Task: estimate the r²SCAN result for V₄Co₅Sb₅ (I4̄).
Answer: in-plane (ab) electron effective mass 3.7 m0 and electron effective mass along the c axis 1.1 m0

Task: estimate the mBEEF result for YTl₂InCl₆ (R3).
Answer: hole effective mass (harmonic mean over directions) 1.200 m0

Task: estimate the r2SCAN+rVV10 result for Li(H₂S)(SH) (C2/m).
Answer: 1s orbital population per H atom (occupied states) 0.6, centre of gravity of the occupied H 1s states with respect to the top of the valence band -5.41 eV, 3p orbital population per S atom (occupied states) 4.7 and centre of gravity of the occupied S 3p states with respect to the top of the valence band -2.17 eV

Task: estimate the r2SCAN+U+rVV10 result for InVF₂ (R3̄m).
Answer: real relative permittivity (n² − k²) at 633 nm -7.8 and imaginary part of the dielectric constant at a wavelength of 633 nm 1.6

When Mo2N (phase not stated) is measured, the formation enthalpy is -19.5 kcal/mol (298.15 K, combustion calorimetry).
Task: estimate the r²SCAN result for Mo₂N (Pbcn).
Answer: heat of formation -0.32 eV per atom

Task: estimate the r2SCAN+DMFT at 600 K, paramagnetic result for SmNiO3 (Pnma) (remark: 4f moments left out; 4f levels left out).
Answer: largest single-axis instantaneous local moment from dynamical mean-field theory 1.35 μ_B, maximum single-axis long-lived local moment of the paramagnetic phase from DMFT 0.60 μ_B and DMFT band gap in the paramagnetic phase 0.0 eV

Task: estimate the r²SCAN result for Sc₃Ti (Imm2).
Answer: B0 63 GPa

Task: estimate the r2SCAN+rVV10 result for ordered MgTe₀.₅S₀.₅ (P3m1) (remark: without LO-TO splitting).
Answer: highest Γ-point phonon frequency 351 1/cm

Task: estimate the r²SCAN result for Pt₂Ni₃Al₅ (P2/m) (+2.4% axial strain in the [001] direction).
Answer: maximum distance from Pt to its first-shell neighbors 3.089 angstrom and average lateral strain -0.941 %

Q: What does SevenNet-0 (machine-learned potential) give for AgYScAl (F4̄3m) (remark: without LO-TO splitting)?
A: The highest Γ-point phonon frequency is 187 1/cm.

Q: What does r²SCAN give for Nb5Ge3B (Pnma)?
A: The volumetric mass density is 8.15 g/cm^3, the signed distance to the hull of all other phases (positive above) is 152 meV atom⁻¹, the cohesive energy per atom is 6.03 eV per atom and the density of states at the Fermi level is 0.40 per eV per atom.

Q: What does HSE06 give for the magnesium-titanium pair (Mg_Hf–Ti_Hf) in ordered Hf₀.₅Zr₀.₅O₂ (Pc) (ordered alloy structure) (remark: the host may rearrange around Mg_Hf–Ti_Hf(+2); the host may rearrange around Mg_Hf(+1); a lower state of Mg_Hf(+1) may be missing)?
A: The pairing energy for Mg_Hf[+] + Ti_Hf[+] → (Mg_Hf–Ti_Hf)[2+] (energy released on pairing) is 0.30 eV.

Q: What does r²SCAN give for ScTi2Ni4Ge4 (Immm)?
A: The Ti quadrupolar coupling constant CQ (absolute value) is 15.9 MHz, the frequency of the uppermost Ti NQR line is 3.26 MHz, the main component Vzz of the EFG tensor at Ni is 1.07 ×10²¹ V/m², the EFG asymmetry parameter η at the Ni site is 0.08, the Ni quadrupolar coupling constant CQ (absolute value) is 4.19 MHz and the frequency of the uppermost Ni NQR line is 2.10 MHz.

Q: What does r2SCAN+rVV10 give for Ni₂Rh₂Pd (Immm) (remark: doubtful: it includes the strain energy of another functional's geometry)?
A: The energy of mixing ΔE_mix (reference states: Rh₄Pd and Ni₄Pd, both in space group Immm) is 12.76 meV atom⁻¹.

Task: estimate the r²SCAN result for KAlF₄ (P2₁/m).
Answer: constant-volume specific heat (Cv, 298 K) 0.848 kJ/(kg K)

Q: What does r2SCAN+U give for the (100) face of SrLaCrO₄ (I4mm) (SrLaCrO₄ termination above SrLaCrO₄, from the bulk band edges)?
A: The surface IP is 3.45 eV.

Q: What does r2SCAN+D4 give for CrSi (P2₁3)?
A: The Cr spin moment is 1.95 μ_B.

Q: What does r2SCAN with HSE06 band edges give for molybdenum incorporated on the vanadium sublattice in maricite-type AgMgVO₄ (remark: further charges may be stable)?
A: The (+/0) charge transition level above the VBM is 2.96 eV and the (+/0) charge transition level below the CBM is 0.86 eV.

Q: What does r2SCAN with spin–orbit coupling give for RbNbF₆ (R3̄)?
A: The spin-orbit-induced spin splitting in the valence band is 0.00 meV, the valence-band linear Rashba/Dresselhaus spin-splitting coefficient is 0.00 eV Å, the spin-orbit split-off energy of the conduction band is 0.13 eV, the energy separation of the spin-split conduction bands is 0.00 meV and the conduction-band spin-splitting constant α is 0.00 eV Å.

Task: estimate the r²SCAN result for CuAu4Si (P-1).
Answer: Au–Si nearest-neighbor distance 2.49 angstrom and Cu–Si nearest-neighbor distance 2.62 angstrom

Task: estimate the r²SCAN result for YMn2Al10 (Cmcm).
Answer: heat of formation -0.29 eV per atom

Q: What does GGA-PBEsol give for neutral antisite zinc on the aluminum sublattice in BaZn₂Al (R3̄m) (32-atom host supercell, chemical potentials taken from the elemental phases)?
A: The formation enthalpy is -0.01 eV.

Task: estimate the r2SCAN+rVV10 result for Tl₈SI₃Cl₃ (R3̄m).
Answer: average Bader volume per Tl atom 34.2 Å³, average Bader volume per S atom 31.3 Å³, average Bader volume per I atom 49.0 Å³ and average Bader volume per Cl atom 32.2 Å³

Q: What does r²SCAN give for Ca₂CuIrO₆ (P2₁/c)?
A: The calculated band gap is 0.00 eV.

Task: estimate the r²SCAN result for La2Pd3Cu (Pmm2).
Answer: DOS(EF) 0.43 per eV per atom

Task: estimate the r²SCAN result for Cs₃SiF₇ (P4/mbm).
Answer: shear modulus μ 12 GPa and tensile modulus 31 GPa

In experiments on Ca3(PO4)2 (phase not stated), the cohesive energy is 7278 kJ/mol, or 5.8024 eV per atom (298 K, standard enthalpy of atomisation). In experiments on Ca3(PO4)2 (β (whitlockite), R3c), the density is 3.07 g/cm³ (ceramic, sintered, >99.7%).
Task: estimate the r²SCAN result for Ca₃(PO₄)₂ (R3̄).
Answer: volumetric mass density 3.48 g/cm^3 and cohesive energy per atom 5.87 eV per atom

Q: What does r2SCAN+rVV10 with HSE06 band edges give for cubic InP(110) with a tetragonal CuInS₂(101) overlayer?
A: The valence band step from InP to CuInS₂ is 0.144 eV and the conduction band step from InP to CuInS₂ is -0.0500 eV.

Q: What does HSE06 give for MgMnF₆ (Fm3̄m) (up-up-down-down magnetic structure) (remark: doubtful: the k-mesh, or the interpolation on it, may be too coarse)?
A: The E − E(FM start) is -2.456 meV per Mn atom.

Task: estimate the r2SCAN+rVV10 result for glassy ZnO–GeO₂–Ga₂O₃–WO₃ (51.1 mol% ZnO, 31.9 mol% GeO₂, 6.4 mol% Ga₂O₃, 10.6 mol% WO₃) (remark: a learned potential made the glass).
Answer: k_min(300 K) in the Cahill-Pohl model 0.84 W m-1 K-1, Cahill–Pohl κ_min(T → ∞) 0.92 W m-1 K-1, longitudinal speed of sound 4.48 km/s and shear wave velocity 2.31 km/s

Q: What does r²SCAN give for Ti₃GaN (P4/mbm)?
A: The 450 nm reflectance is 48 %, the 550 nm reflectance is 51 %, the 633 nm reflectance is 54 % and the 650 nm reflectance is 54 %.

Task: estimate the r²SCAN result for Pt5GaP (P4/mmm) (-3% uniaxial strain along [110]).
Answer: wavenumber of the lowest-lying optical phonon at the Brillouin zone centre (negative if imaginary) 58.09 1/cm